DFT results

compound & case & functional & work function [eV] \\
\hline
rutile-type O$_2$Rh(110) slab & outermost layer O, subsurface Rh$_2$O$_2$ & r²SCAN & 6.54 \\